* CaCd2ZnS4 in R3m, on the lattice of CaCd2ZnSe4: HISS lowest optical phonon at the zone centre (negative if imaginary) 37.50 cm⁻¹
* RuB2 in Pmmn, -0.5% biaxial strain in the (100) plane: DFT-r2SCAN lowest optical phonon at the zone centre (negative if imaginary) 138.2 cm⁻¹
* VZrTa2Ge2 in I4mm: DFT-PBEsol lowest optical phonon at the zone centre (negative if imaginary) 100.4 cm⁻¹
* ZrPt6Si4 in P-6m2, on the lattice of ZrNi6Si4: DFT-r2SCAN lowest optical phonon at the zone centre (negative if imaginary) 56.72 cm⁻¹